Formula, Space group, System, Method, Remark, Metastable (+/0) defect level above the top of the valence band [eV], Metastable (0/−) defect level above the top of the valence band [eV], Metastable (−/2−) defect level above the top of the valence band [eV]
disilicon dinitride oxide, #36, nearest-neighbor Vac_N–B_Si pair, r²SCAN, B_Si–v_N can rearrange into a lower defect, 0.08, 4.67, 4.59